Computed values

At the r2SCAN meta-GGA level, Ti6Ga2FeO6 (C2/m) shows a largest atom-resolved magnetic moment of 3.07 μB, a net magnetization of 0.00 T, a Fermi-level spin polarization magnitude of 0.00 % and an energy of the lowest non-ferromagnetic order relative to the ferromagnetic state of -35 meV per magnetic atom.